Simulation summary

formula & symmetry & case & method & Seebeck coefficient at 900 K and a carrier concentration of 1e+18 cm⁻³ [uV/K] & Seebeck coefficient at 900 K and a carrier concentration of 1e+19 cm⁻³ [uV/K] & Seebeck coefficient at 900 K and a carrier concentration of 1e+20 cm⁻³ [uV/K] & Seebeck coefficient at 900 K and a carrier concentration of 1e+21 cm⁻³ [uV/K] \\
\hline
Al2SnS4 & Cccm, orthorhombic & mobile holes (h⁺) & HSE06 with spin–orbit coupling & 621 & 425 & 244 & 92 \\